DFT results

formula  space group  system  theory  cleavage energy [J/m2]
3R-indium(II) selenide  -  2D slab, layer number N = 1  PBE+D3(BJ)  0.30
TiSn4S10  C2/m  2D slab, 2 layers thick  PET-MAD-S 1.6+D3(BJ) (machine-learned potential)  0.35